Within DFT (r2SCAN), Ba3Y2O6 [Pbam, orthorhombic] is found to have a shear modulus of 36.5 GPa, an elastic modulus of 95.3 GPa, a Poisson's ratio of 0.31, a crystallographic density Dx of 5.78 g/cm³, a bulk modulus of 80.0 GPa and a universal elastic anisotropy index of 0.68.
Within r2SCAN + SOC, holes in the valence band of Be2SnGeAs4 [I-4, tetragonal] (remark: The undoped crystal's own electrons and holes change the coefficient by 10 μV/K or more up to 10¹⁸ per cm³ at 900 K, and the second set's often at heavier doping and lower temperature too. Those values hang on the gap, and on giving electrons and holes the same relaxation time. r2SCAN usually makes a gap too narrow. HSE06 gives these bands a gap of 1.19 eV) is found to have a S (900 K, doping 1e+18 cm⁻³) of 483 μV/K, a S (900 K, doping 1e+19 cm⁻³) of 410 μV/K, a S (900 K, doping 1e+20 cm⁻³) of 230 μV/K and a S (900 K, doping 1e+21 cm⁻³) of 98 μV/K.
ordered AlAs0.25P0.75 [Pmm2, orthorhombic] was studied in MACE-MPA-0 (machine-learned potential), where its formation energy per atom equals -0.60 eV per atom.
SrCuSbSe3 [P21/m, monoclinic] was studied in r2SCAN+rVV10, where its b-axis electron effective mass equals 0.14 m_e, its me* at 5° from a equals 0.37 m_e and its effective electron mass at 5° to the ab-plane normal equals 5.2 m_e.
a PtSe2/HfS2 heterobilayer was studied in HSE06 with r2SCAN's spin-orbit shift, where its theoretical bandgap of the bottom layer equals 2.007 eV and its theoretical bandgap of the top layer equals 1.741 eV.
Within hybrid DFT (HSE06), BaTe2F10 [C2/c] is found to have a theoretical Eg (direct) of 6.69 eV, a bandgap calculated with spin–orbit coupling (SOC) of 6.46 eV and a theoretical smallest same-k valence-to-conduction gap with SOC of 6.59 eV.
Within MS2, CdSb2 [I4122, tetragonal] (ε_biax = +1.5% in the (110) plane, all other strains zero) is found to have a theoretical band gap of 0.00 eV.
Cs3PdCl5 [P4/mbm, tetragonal] was studied in r2SCAN+rVV10, where its first-neighbor distance r(Pd–Cl) equals 2.31 Å and its first-neighbor distance r(Cs–Cl) equals 3.32 Å.
Within DFT (r2SCAN), Sc2GeTe [R-3m, rhombohedral] is found to have an atomic volume of 23.4 Å³/atom.
ZnPt3O4 [P-43n, cubic] (spin-orbit: if heavy) was studied in Eliashberg theory (on r2SCAN's linear response, with PBEsol's spin-orbit correction), where its r2SCAN-based isotropic Migdal–Eliashberg critical temperature corrected for spin-orbit interaction where applicable equals 0.0 K, its Tc (anisotropic Eliashberg, r2SCAN, any SOC correction included) equals 0.0 K, its λ equals 0.16, its logarithmically averaged phonon energy ħω_log equals 18.5 meV, its electronic heat capacity coefficient calculated with r2SCAN, after any correction for spin-orbit interaction equals 5.62 mJ/(mol K²) and its r2SCAN λ⟨ω²⟩ with spin-orbit correction where applied equals 198 meV².
IrPtZn6 [Fmmm, orthorhombic] was studied in DFT (r2SCAN), where its interband ε2 at 0.5 eV equals 108, its interband ε2 at 0.75 eV equals 45, its interband ε2 at 1 eV equals 32, its interband ε2 at 1.25 eV equals 27, its interband ε2 at 1.5 eV equals 24 and its interband ε2 at 2 eV equals 15.
Within DFT (r2SCAN), MgTa5Ir6 [Immm, orthorhombic] is found to have an ωp of 2.95 eV, a √⟨v_F²⟩ of 4.24 ×10⁵ m/s, a figure of merit ρ0λ of 26.2 ×10⁻¹⁶ Ω m², an ωp,min of 1.67 eV, a largest intraband plasma frequency of 3.72 eV and a best-axis ρλ of 17.0 ×10⁻¹⁶ Ω m².
The (001) surface of PrRu2P2 [I4/mmm] (ending in P over 2 Ru and, on the other side, ending in Pr over P) was studied in DFT (r2SCAN), where its average surface energy of the two slab faces equals 1.10 J/m² and its azimuthally averaged mean surface stress (tensile > 0) equals 0.1 N/m.
Within DFT (r2SCAN), Ti2InN MAX phase is found to have an unscreened Drude plasma frequency ħω_p of 3.40 eV, a lowest bulk plasmon energy of 14.49 eV, an absorptance averaged over the solar spectrum in the opaque limit of 46 %, a visible transmittance T_vis at a film thickness of 10 nm of 21 %, a spectral width of the hyperbolic regime of 0.00 eV and an absorptive part ε2 of the interband dielectric function averaged from 800 to 2500 nm of 29.
RbSrPdF6 [Imma, orthorhombic] was studied in r2SCAN shifted to the HSE06 gap, where its refractive index at 589 nm for light polarized along a equals 1.59, its index of refraction for b-polarized light (589 nm) equals 1.76 and its refractive index for 589 nm light polarised parallel to the c-axis equals 1.61.
Mg2InAl3O8 [R-3m, rhombohedral] was studied in PET-OMat-S (machine-learned potential), where its lowest zone-centre optic mode frequency (negative when imaginary) equals 143.2 cm⁻¹, its average lattice thermal conductivity at room temperature equals 16.65 W/(m K), its lattice contribution to the thermal conductivity normal to the c axis at room temperature equals 13.28 W/(m K), its lattice thermal conductivity in the c direction at room temperature equals 23.40 W/(m K) and its κl,avg (300 K, no isotope scattering) equals 16.77 W/(m K).
Within DFT (r2SCAN), CaCo2Si2 [I4/mmm, tetragonal] is found to have a magnitude of the Co quadrupole coupling constant of 31.0 MHz, a highest ν_NQR(Co) of 6.63 MHz, an EFG tensor eigenvalue Vzz for Si of 2.59 ×10²¹ V/m² and a Si quadrupolar asymmetry parameter ηQ of 0.00.
Within r2SCAN+rVV10, C12H12N2O3S [P-1] is found to have a shear modulus of 6.6 GPa, an elastic modulus of 17.1 GPa, a Poisson's ratio of 0.29, a crystallographic density Dx of 1.54 g/cm³, a bulk modulus of 13.3 GPa and a universal elastic anisotropy index of 1.0.
HfTi2PdN [P4/mmm, tetragonal] was studied in DFT (r2SCAN), where its Fermi-level DOS projected onto Hf 5d orbitals (per eV per Hf atom) equals 0.33, its Fermi-level DOS projected onto Ti 3d orbitals (per eV per Ti atom) equals 0.76, its Fermi-level DOS projected onto Pd 4d orbitals (per eV per Pd atom) equals 0.21 and its Fermi-level DOS projected onto N 2p orbitals (per eV per N atom) equals 0.028.
Within r2SCAN+U, Ni3(BO3)2 [Pnnm, orthorhombic] is found to have a 11 component of the elastic stiffness tensor in Voigt notation of 337 GPa, a 12 component of the elastic stiffness tensor in Voigt notation of 123 GPa, a 13 component of the elastic stiffness tensor in Voigt notation of 109 GPa, a 22 component of the elastic stiffness tensor in Voigt notation of 255 GPa, a 23 component of the elastic stiffness tensor in Voigt notation of 83.3 GPa and a 33 component of the elastic stiffness tensor in Voigt notation of 304 GPa.
Within DFT (r2SCAN), Y2Rh2Sn3 [C2/m] is found to have an average net Bader charge per Y atom of 1.65 e, an average net Bader charge per Rh atom of -1.35 e and an average net Bader charge per Sn atom of -0.21 e.
A Pb-on-Hf substitution (PbHf) in amorphous La2Hf2O7 was studied in hybrid DFT (HSE06) (remark: this method missed its lab check; a learned potential made the glass; only 2 of 6 sites gave a value), where its 1σ site-to-site variation in the vertical trap level above EV, charge state change +1 to 0 equals 0.27 eV.
Sr2NiAuAs2 [P-6m2, hexagonal] was studied in DFT (r2SCAN), where its Ni 3d PDOS per atom integrated over occupied states equals 9.1, its mean energy of the filled nickel 3d states measured from the Fermi level equals -1.01 eV, its Au 5d PDOS per atom integrated over occupied states equals 9.7, its mean energy of the filled gold 5d states measured from the Fermi level equals -5.12 eV, its As 4s PDOS per atom integrated over occupied states equals 1.7 and its mean energy of the filled arsenic 4s states measured from the Fermi level equals -11.04 eV.
Within DFT (r2SCAN), ScCoSn [Pnma] is found to have a compression modulus of 88 GPa.